Calculated properties

At the r2SCAN meta-GGA level, Cd2HgSeTe2 in C2 (remark: without LO-TO splitting) shows a highest optical phonon frequency at Γ of 183 cm⁻¹. At the HISS level, V5Al in Cmmm (remark: without LO-TO splitting) shows a highest optical phonon frequency at Γ of 399 cm⁻¹.